Computed values

WMoSeS3 in P3m1 / r²SCAN+D4 / net moment m per formula unit: 0.00 μ_B
maricite-type sodium manganese orthophosphate / r2SCAN / magnetic moment per formula unit: 0.00 μB
VNbO4 in C2/m / r2SCAN (remark: other calculations of this phase find no net moment) / net moment per formula unit: 2.00 μB
Tl2Zr3Te6 in C2/m / r²SCAN+rVV10 / total spin moment: 0.00 μB per formula unit
HoVO4 in I41/amd / r²SCAN+rVV10 (remark: 4f moments left out) / total spin moment: 0.00 μB per formula unit
TlCd2AuTe3 in Cmcm / r²SCAN+rVV10 / net moment m per formula unit: 0.00 μ_B
RaSrCu2O4 in P4/mmm / r²SCAN+U / total magnetic moment: 0.00 μB/formula unit
BaPbLa2Ga2O8 in P21 / r2SCAN / magnetic moment per formula unit: 0.00 μB
Lu2Y3P4 in R-3m / r²SCAN+rVV10 / magnetic moment per formula unit: 0.00 μB
YbNp(PO4)2 in C2 / r2SCAN / magnetic moment: 3.0 μB per formula unit
GdCr2B6 in Immm / PBE / magnetic moment: 6.47 μB/formula unit
CoCl2 in I-42d / r²SCAN+U+rVV10 / net magnetic moment: 0.00 μB/formula unit
Ag2Sb2MnSe6 in C2/m / EV93 (remark: another spin order may be lower) / total magnetic moment: 3.93 μB per formula unit
CsKV2F6 in P63/mmc / r²SCAN+U / total magnetic moment: 0.00 μB per formula unit
KHg2 in Imma / r2SCAN / magnetic moment: 0.00 μB/formula unit
ZnBeO2 in Pna21 / r²SCAN+rVV10 / net moment: 0.00 μB/formula unit
ZnAlSbTe in Pmn21 / r2SCAN / total magnetic moment per formula unit: 0.00 μB
Sn3TaO8 in Immm / r2SCAN / total magnetic moment: 0.00 μB per formula unit
LaY2C in R-3m / PBE / total spin moment per formula unit: 0.6 μB
V4Se3S5 in Cm / HISS (remark: another spin order may be lower) / magnetic moment per formula unit: 4.44 μB
Mo6Tc3Tl in P4/nmm / r²SCAN+rVV10 / total spin moment: 0.00 μB/formula unit
MnRuBr6 in C2/m / vdW-DF2 (remark: another spin order may be lower) / total magnetic moment: 6.11 μB per formula unit
CuAu3F8 in C2/m / rVV10 / magnetic moment per formula unit: 0.00 μB
KPb31Se32 in Pm-3m / r²SCAN+rVV10 / magnetic moment per formula unit: 0.00 μB